DFT results

1. YRhPO(101) surface [P4/nmm, No. 129], 10.5 Å thick layer: PBEsol+DMFT Sommerfeld constant 0.700 mJ/(mol K²)
2. Ba$_{3}$LaPa$_{2}$N$_{6}$ [C2/m, No. 12]: r²SCAN distance to the convex hull 0.0 meV atom⁻¹, crystal binding energy relative to isolated atoms 5.73 eV per atom, total density of states (TDOS) at E$_{F}$ 0.24 per eV per atom, bare Sommerfeld coefficient 6.8 mJ/(mol K²), ρ 8.02 g/cm^3, formation enthalpy with spin-orbit coupling -1.448 eV per atom